DFT results

Mn5Co6Al [Cmmm]; r2SCAN; Bader partial charge averaged over Mn sites: 0.46 e; Bader partial charge averaged over Co sites: -0.70 e; Bader partial charge averaged over Al sites: 1.90 e